DFT results

Ti2MoPd3Ge3 (space group Amm2) was studied in PBEsol, where its cell volume (Z = 2) equals 272.1 Å³. cubic Li$_8$S$_3$O (space group Pm-3m, #221) was studied in PBE, where its cell volume equals 162.7 Å³ and its number of atoms in the cell equals 12. Within r²SCAN+D3(BJ), trigonal Al$_2$C (space group P-3m1, #164) is found to have a conventional cell volume (3 atoms) of 36.21 Å³. Within PBE, Si6C5Ge (space group Cm) is found to have a volume of the conventional unit cell of 286.3 Å³, a number of atoms in the cell of 24 and a volume per atom of 11.93 Å³.